Calculated properties

Task: estimate the r2SCAN result for HoCr2Si2 [I4/mmm].
Answer: Δa/a_0 in percent at a ΔV/V_0 of 1% 0.37 and percent change in lattice parameter c per 1% change in volume 0.26

Task: estimate the r²SCAN+U result for tetragonal Ruddlesden–Popper Ca3Mn2O7.
Answer: Δa/a_0 in percent at a ΔV/V_0 of 1% 0.33 and percent change in lattice parameter c per 1% change in volume 0.34